Computed values

TiP2S6 (#146), 2D sheet, layer count 2; PET-MAD-S 1.6+D3(BJ) (machine-learned potential); cleavage energy 0.33 J/m²
MgB2F8 (#12), 2D sheet, 1L nanosheet; r2SCAN+D3(BJ); cleavage energy 0.26 J/m²
BSe (#164), 2D sheet, 1L nanosheet; r2SCAN+D3(BJ); cleavage energy 0.28 J/m²
ZnB2C8N8 (#164), 2D sheet, 1L nanosheet; PET-OMAD-S+D3(BJ) (machine-learned potential); cleavage energy 0.34 J/m²